First-principles data

Sr$_3$Ge$_2$B$_6$O$_{16}$(0 0 1) surface in P$\bar{1}$, top layer a half-occupied layer of O, then GeO, a half-occupied layer of O and BO, from the bulk band edges by r2SCAN meta-GGA => surface electron affinity (EA) 4.99 eV
BaCa$_2$Se$_3$(10$\bar{1}$0) surface in P$\bar{3}$m1, top layer Se (out of CaSe), then Ca (out of CaSe) and BaSe, from the bulk band edges by r2SCAN+rVV10 => surface electron affinity (EA) 4.21 eV
lead magnesium tungstate (Pb$_2$MgWO$_6$) in Fm$\bar{3}$m, (1 0 0) surface plane, top layer a half-occupied layer of Pb$_2$O$_2$, then MgWO$_4$, from the bulk band edges by r2SCAN meta-GGA => surface electron affinity (EA) 3.05 eV
Sr$_3$W$_2$O$_9$(1 0 $\bar{2}$) surface in C2/c, top layer O, then O and O, from the bulk band edges by r2SCAN meta-GGA => surface electron affinity (EA) 3.69 eV
BaGeSiS$_4$(1 0 $\bar{1}$) surface in P2$_1$/m, top layer S, then Ba, from the bulk band edges by HSE06 hybrid DFT => surface electron affinity (EA) 2.00 eV
SnB$_2$S$_4$(1 0 0) surface in P2$_1$/c, top layer S, then Sn, from the bulk band edges by HSE06 hybrid DFT => surface electron affinity (EA) 3.62 eV
B$_2$NSb, two-dimensional (2D) nanosheet, isotropic in-plane strain of +2.25% by GGA-PBEsol => electron affinity (EA) 4.42 eV
SrAu2SnS4 in I222, (010) surface, 19.0 Å film by HSE03 => surface electron affinity (EA) 3.99 eV
KAuCl4 in P21/c, (001) surface, 18.1 Å film by GGA-PBEsol => surface electron affinity (EA) 4.97 eV
Pt$_4$S$_2$Se$_3$Te$_3$, two-dimensional (2D) nanosheet by vdW-DF-cx (remark: doubtful) => electron affinity (EA) 4.25 eV
In$_2$GeSe(1 0 1) surface in I$\bar{4}$2d, top layer a half-occupied layer of In, then Se, from the bulk band edges by HSE06 hybrid DFT => surface electron affinity (EA) 4.76 eV
PbSnS$_3$(1 0 0) surface in Pnma, top layer Pb, then S, from the bulk band edges by HSE06 hybrid DFT => surface electron affinity (EA) 4.32 eV
phenakite-type FLiBe(10$\bar{1}$1) surface, top layer Be, then Li, from the bulk band edges by HSE06 hybrid DFT => surface electron affinity (EA) 0.14 eV
Na2Te in Fm-3m, (111) surface, ending in Na over Te, from the bulk band edges by HSE06 hybrid DFT => surface electron affinity (EA) 1.60 eV
lead sulfide (PbS) in Pnma, (0 1 1) surface plane, top layer Pb, then S, from the bulk band edges by HSE06 hybrid DFT => surface electron affinity (EA) 3.29 eV [observed: PbS (Fm-3m): surface electron affinity 4.6 eV (300 K)]
KIrSe$_2$(11$\bar{2}$0) surface in R$\bar{3}$m, 9.7 Å thick film by GGA-PBEsol => surface electron affinity (EA) 3.39 eV